[hybrid DFT (HSE06)] Zr2NbAuN (P4/mmm) (remark: doubtful: it includes the strain energy of another functional's geometry): enthalpy of formation = -0.92 eV/atom
[rSCAN] Pb3GeS2Se2 (Cmmm): threshold energy for strong absorption (10 per micrometer) = 1.479 eV, 589 nm reflectivity = 51.16 %, RI at 589 nm = 5.405, imaginary part of the refractive index at 589 nm = 1.802, RI at 193 nm = 0.802, imaginary part of the refractive index at 193 nm = 1.611
[DFT (r2SCAN)] Li₂KAs (No. 59): vibrational free energy F_vib at T = 50 K = 40 meV atom⁻¹, vibrational free energy F_vib at T = 100 K = 36 meV atom⁻¹, vibrational free energy F_vib at T = 200 K = 19 meV atom⁻¹, vibrational free energy F_vib at T = 298 K = -8 meV atom⁻¹, vibrational free energy F_vib at T = 600 K = -132 meV atom⁻¹, vibrational free energy F_vib at T = 1000 K = -354 meV atom⁻¹
[r2SCAN+U shifted to the HSE06 gap] MnMgF₄ (No. 65): n(0) = 1.44, electronic dielectric constant = 2.06, RI at 589 nm = 1.44, long-wavelength Δn = 0.019, Δn(589 nm) = 0.020, Abbe value = 93; vs measured: MnMgF4 (phase not stated): refractive index 1.452 (at 589 nm, greatest principal value)
[r2SCAN+U] CdCr₂P₄O₁₄ (No. 2): effective electron mass m*_e (∥ [11̄1̄]) = 0.77 mₑ, conduction-band effective mass at 3° from [011̄] = 3.0 mₑ, electron eff. mass (22° off the (100) normal) = 12 mₑ
[DFT (LDA)] NiHoGe₂ (No. 63): magnetic moment = 0.88 μB/atom
[DFT (PBEsol)] Cu₂CeLa₃O₈ (No. 38), at 2 GPa: cell volume per atom = 13.4 Å3/atom
[DFT (r2SCAN)] GaPd₄Ca₂Si₃ (No. 115): unscreened Drude ħω_p = 5.23 eV, minimum Drude plasma frequency over polarization directions = 4.43 eV, lowest plasmon energy = 14.63 eV, plasmonic quality factor −ε_1/ε_2 at 633 nm = 0.78, solar energy absorption of an opaque layer = 29 %, visible light transmission (VLT) through a 10 nm film = 36 %
[DFT (r2SCAN)] GaInMg₂Ba (No. 107): elastic constant C11 = 79.5 GPa, elastic constant C12 = 11.5 GPa, elastic constant C13 = 25.6 GPa, elastic constant C33 = 64.5 GPa, elastic constant C44 = 32.7 GPa, elastic constant C66 = 25.9 GPa
[r2SCAN+rVV10] C₁₀H₈CoN₆O₄S₂ (No. 2): critical temperature for antiferromagnetic order = 25 K, T_MF = 58 K, Curie-Weiss temperature θ_CW = -58 K, bandwidth of the spin-wave dispersion = 10 meV
[DFT (PBEsol)] Ge2Si5C (Pmm2): a = 3.698 Å, b = 7.413 Å, c-axis lattice parameter = 5.219 Å, ρ_calc = 3.455 g/cm3, avg. NN distance r_NN = 2.155 Å
[HSE06+SOC] SrTi4(PO4)6 (R-3), electrons (remark: The electrons are so heavy that they may hop rather than move in bands, which the calculation assumes): absolute Seebeck coefficient S(T = 300 K) at doping level N = 1e+18 cm⁻³ = -798 μV K⁻¹, absolute Seebeck coefficient S(T = 300 K) at doping level N = 1e+19 cm⁻³ = -600 μV K⁻¹, absolute Seebeck coefficient S(T = 300 K) at doping level N = 1e+20 cm⁻³ = -401 μV K⁻¹, absolute Seebeck coefficient S(T = 300 K) at doping level N = 1e+21 cm⁻³ = -202 μV K⁻¹
[r2SCAN+U] SnCrAsO₆ (No. 102): energy separation to the next valence band of the same spin = 0.00 eV
[r2SCAN+rVV10] Ba₂NF (101̄4)/WSe₂ (0001): interface separation energy = 0.547 J m-2, minimum atom–atom distance between film and substrate = 3.38 Å, interface dipole potential = -1.75 eV
[DFT (PBEsol)] HfMo2VC4 (P4/mmm): frequency of the lowest Γ-point optical mode (negative values denote imaginary frequencies) = 108.3 cm-1
[DFT (r2SCAN)] La2CuAl3 (P63/mmc): principal component of the electric field gradient at the lanthanum site = 16.7 ×10²¹ V/m², quadrupole asymmetry parameter for lanthanum = 0.00, absolute value of eQV_zz/h at the lanthanum nucleus = 83.2 MHz, position of the highest-frequency peak in the lanthanum NQR spectrum = 17.8 MHz, principal component of the electric field gradient at the copper site = 0.39 ×10²¹ V/m², quadrupole asymmetry parameter for copper = 0.00
[r2SCAN+rVV10 with HSE06 band edges] film of TiN (100) on CaF₂ (110) (remark: this method failed a lab check: a barrier's change between two metals on one substrate): barrier height Φ_Bn = 2.26 eV, barrier height Φ_Bp = 7.23 eV
[r2SCAN+U] grattarolaite (Fe₃O₇P) (No. 160), P 2p3/2 core level: core-level-to-VBM binding energy difference = 132.65 eV
[DFT (r2SCAN)] PtScSi (No. 62): thermal pressure coefficient along the a axis at 300 K = 3.8 MPa/K, b-axis thermal pressure coefficient at 300 K = 4.4 MPa/K, c-axis thermal pressure coefficient at 300 K = 4.3 MPa/K
[DFT (r2SCAN)] Mo₄Sm₂O₁₅ (No. 2): bulk modulus of elasticity = 61.4 GPa
[DFT (r2SCAN)] Y5Mo2Se12 (C2/m): computed energy band gap = 0.00 eV
[hybrid DFT (HSE06)] Ag3AlIn2Te6 (C2): computed energy band gap = 0.88 eV
[DFT (r2SCAN)] Co3BeSi4 (R-3m): ρ_calc = 5.38 g/cm3, E_compound − E_competing phases = 26 meV atom⁻¹, atomization energy per atom = 4.97 eV/atom, D(E_F) = 0.43 per eV per atom
[MACE-MPA-0 (machine-learned potential)] ZnHgCdMgTe₄ (No. 6): frequency of the lowest Γ-point optical mode (negative values denote imaginary frequencies) = 28.83 cm-1